compound & space group & case & experimental value & method & result \\
\hline
NiMnP$_{2}$O$_{7}$ & C2 & at 300 K & - & r²SCAN+U & phonon thermal conductivity 1.8 W/(m·K); lattice thermal conductivity without isotope scattering 1.8 W/(m·K); polycrystalline lattice thermal conductivity (100 nm grain size) 1.6 W/(m·K); lattice thermal diffusivity 0.71 mm²/s; volumetric specific heat at constant volume 2.51 MJ/(m³ K) \\
YSbI$_{6}$ & C2 & 121Sb Mössbauer effect & - & r²SCAN+rVV10 & isomer shift (IS) at the Sb site relative to InSb -8.44 mm/s; electric quadrupole interaction parameter eQV_zz for antimony 0.53 mm/s; electric field gradient V$_{zz}$ at Sb -1.21 ×10²¹ V/m²; electric field gradient asymmetry η at the antimony nucleus 0.32 \\
La$_{2}$CuO$_{4}$ (lanthanum cuprate) & Cmce & - & - & r2SCAN & average spin moment per Cu atom including induced moments 0.65 μB \\
cubic Laves phase MgCu$_{2}$ (100) on top of monoclinic zinc diarsenide (100) & - & - & - & r²SCAN+rVV10 & shortest interatomic distance across the interface 2.33 Å; interface dipole barrier -0.47 eV \\
Ti$_{2}$WMoC$_{3}$ & Cm & - & - & r2SCAN & modulus of rigidity (G) 161 GPa; E-modulus 398 GPa; Poisson's ratio ν 0.23; ρ 8.65 g/cm^3; modulus of hydrostatic compression 243 GPa; universal anisotropy 0.25 \\
alpha-cobalt & P6$_{3}$/mmc & - & saturation moment per atom 1.71 μB (hexagonal, low temperature) & LDA (VWN) & net spin moment 1.53 μB per atom \\
Ag$_{12}$Au$_{3}$In & P4/mmm & - & - & r2SCAN & shortest Ag–Au bond length 2.89 Å; minimum Ag–Ag interatomic distance 2.90 Å; shortest Ag–In bond length 2.92 Å \\
RhIr & I41/amd & - & - & r2SCAN & PDOS(E$_{F}$) of rhodium 4d orbitals per eV per atom of Rh 1.11; PDOS(E$_{F}$) of iridium 5d orbitals per eV per atom of Ir 0.79 \\